Calculated properties

1. tetragonal La12ZrIn3 in P4/mmm, No. 123: DFT (r2SCAN) μ_Zr -0.06 μ_B
2. hollandite-type KIr4O8 in I4/m, No. 87: DFT (r2SCAN) site-averaged Ir spin moment (incl. induced contributions) 0.73 μ_B
3. monoclinic Sr2Ir2Al in C2/c, No. 15: DFT (r2SCAN) optical reflectivity R at 450 nm 45 %, optical reflectivity R at 550 nm 45 %, optical reflectivity R at 633 nm 45 %, optical reflectivity R at 650 nm 46 %
4. orthorhombic ThSn2 in Cmcm, No. 63: DFT (r2SCAN) average Bader charge of Th 1.51 e, average Bader charge of Sn -0.75 e
5. hexagonal Zr6AlSn2 in P-62m, No. 189: DFT (r2SCAN) Sn 5p PDOS per atom integrated over occupied states 3.1, occupied Sn 5p band center relative to the Fermi level -2.33 eV
6. tetragonal BaSrZn in P4/mmm, No. 123: DFT (r2SCAN) ρλ figure of merit along the worst transport axis 65.0 ×10⁻¹⁶ Ω m²
7. monoclinic Ca3PbTi4O12 in Pm, No. 6: r2SCAN + spin-orbit coupling VB spin splitting 0.00 meV, spin-splitting coefficient αVB 0.06 eV Å, conduction band spin-splitting energy 0.00 meV
8. tetragonal Zr4GaP in P4/mcc, No. 124: DFT (r2SCAN) interband ε2 at 0.5 eV 63, interband ε2 at 0.75 eV 46, interband ε2 at 1 eV 38, interband ε2 at 1.25 eV 30, interband ε2 at 1.5 eV 25, interband ε2 at 2 eV 20
9. rhombohedral KBiSeTe in R3m, No. 160: HSEsol calculated Eg 1.72 eV
10. CaTe2O5 in P21/c, Te on Ca's site: r2SCAN with HSE06 band edges (remark: further charges may be stable) no. of unpaired electrons for defect charge +4 0.00, no. of unpaired electrons for defect charge +2 0.00, no. of unpaired electrons for defect charge 0 0.00, no. of unpaired electrons for defect charge -1 1, no. of unpaired electrons for defect charge -2 0.00
11. rhombohedral SnS2 in R-3m, No. 166, conduction-band electrons: HSE06 + spin-orbit coupling Seebeck coefficient (1e+18 cm⁻³ doping, 300 K) -540 μV/K, Seebeck coefficient (1e+19 cm⁻³ doping, 300 K) -343 μV/K, Seebeck coefficient (1e+20 cm⁻³ doping, 300 K) -159 μV/K, Seebeck coefficient (1e+21 cm⁻³ doping, 300 K) -47 μV/K
12. orthorhombic Mg5MnPt6 in Immm, No. 71: r2SCAN+rVV10 (remark: not the ground state) density of states N(E) averaged over approximately EF ± 0.4 eV 0.229 states/eV per atom, spin polarization ratio near the Fermi energy -7.26 %, maximum atom-resolved spin moment 4.204 μ_B
13. UFeSi in Pnma: DFT (r2SCAN) bare conduction-electron plasma energy Ep 2.52 eV, smallest principal value of unscreened ħω_p 2.24 eV, lowest plasmon excitation energy 16.86 eV, solar absorptance at zero transmittance 42 %, visible transmittance T_vis at a film thickness of 10 nm 20 %, hyperbolic window width 0.00 eV
14. monoclinic Dy4Si3S12 in P2_1/c, No. 14: DFT (r2SCAN) (remark: 4f levels left out) E_hull 0.0 meV atom⁻¹, density 4.26 g/cm^3 [observed: density = 4.341 g/cm³ (monoclinic, single crystal, calculated from X-ray cell)]
15. orthorhombic K4Cu2AsSb in Amm2, No. 38, V_K^0 (site 2 of 2), 32-atom cell, μi = μi(pure element): DFT (r2SCAN) defect formation enthalpy ΔHf 1.53 eV
16. HfAl3 on a c-BN(001) substrate: r2SCAN with HSE06 band edges (remark: this method failed its lab check) electron injection barrier 2.75 eV, hole injection barrier 3.03 eV